DFT results

At the PBEsol level, rhombohedral Sr₂Pt₃Ge [R3̄m] shows a formation energy per atom of -0.8 eV atom⁻¹.